Calculated properties

DFT-r2SCAN gives AgCu3Se2 (C2/m) an average of the 20 shortest interatomic distances from the Ag site of 3.532 Å.